- Ca2Pt2Si (C2/c, no. 15): DFT (r2SCAN) interband ε2 (3 eV) 9.9, interband ε2 (5 eV) 7.4
- Cs2TlBr5 (Pnma): r²SCAN+rVV10 mean Bader basin volume (Cs) 39.1 Å³, mean Bader basin volume (Tl) 21.8 Å³, mean Bader basin volume (Br) 39.6 Å³
- Pd2Pt2Ta3 (Cmmm, no. 65): DFT (r2SCAN) nearest neighbours (Pd–Pd) 2.60 Å, nearest neighbours (Pd–Pt) 2.70 Å, nearest neighbours (Ta–Pd) 2.76 Å, nearest neighbours (Ta–Ta) 2.78 Å
- Fd-3m LaPt2(110) on Pmc21 AlGaN2(100) [wurtzite (11-20)]: r²SCAN+rVV10 (remark: this method failed a lab check: work of separation) work of separation 2.17 J/m²
- PbPt3 (Pm-3m, no. 221), in the Pt3Al lattice: HISS+SOC density of states within about 0.2 eV of the Fermi level 0.234 states/eV per atom, mean Fermi velocity 3.528 10⁵ m/s
- Ag2BaF8Zn (P-1, no. 2), 300 K: DFT (r2SCAN) median speed (heat carriers along the worst direction) 1.1 km/s, median lifetime (heat carriers along the worst direction) 7.0 ps
- BaGa2Se4 (Cccm, no. 66), N_Se, position 8l, fractional coordinates 0.24, 0.91, 0, optimal growth conditions for incorporating the defect: r²SCAN+rVV10 with HSE06 band edges formation energy with Fermi level in mid gap 2.59 eV
- La2CoAuN (P4/mmm): DFT (r2SCAN) interband ε2 (0.5 eV) 45, interband ε2 (0.75 eV) 31, interband ε2 (1 eV) 30, interband ε2 (1.25 eV) 29, interband ε2 (1.5 eV) 18, interband ε2 (2 eV) 15
- Au2Zn3 (Cmcm, no. 63): DFT (r2SCAN) plasma frequency 7.63 eV, rms Fermi velocity 12.5 ×10⁵ m/s, resistivity times mean free path 11.0 ×10⁻¹⁶ Ω m², lowest plasma frequency 6.45 eV, highest plasma frequency 8.72 eV, resistivity times mean free path along best axis 8.86 ×10⁻¹⁶ Ω m²
- Cu2MgSSiTe3 (Cm, no. 8): r²SCAN+rVV10 rms displacement along one axis at 298 K (Cu) 0.133 Å, rms displacement along one axis at 298 K (Mg) 0.130 Å, rms displacement along one axis at 298 K (Si) 0.098 Å, rms displacement along one axis at 298 K (Te) 0.106 Å, rms displacement along one axis at 298 K (S) 0.104 Å
- La3Ti2TaO11 (Pmc21): r²SCAN+SOC valence spin splitting 0.00 meV, conduction spin splitting 0.00 meV
- Ag2CdSiTe4 (I-42m, no. 121), temperature: 300: Boltzmann equation in PET-MAD, on a structure that the potential relaxed and DFT didn't mean lattice thermal conductivity at 300 K by the Boltzmann equation in a learned potential 1.36 W/(m K), lattice thermal conductivity in its best direction at 300 K by the Boltzmann equation in a learned potential 1.37 W/(m K), lattice thermal conductivity in its worst direction at 300 K by the Boltzmann equation in a learned potential 1.33 W/(m K), ratio of the best direction's lattice thermal conductivity to the worst's at 300 K by the Boltzmann equation in a learned potential 1.03, mean lattice thermal conductivity with one isotope of each element at 300 K by the Boltzmann equation in a learned potential 1.38 W/(m K), mean width of the phonons, as a share of their frequency, at 300 K by the Boltzmann equation in a learned potential 3.80 %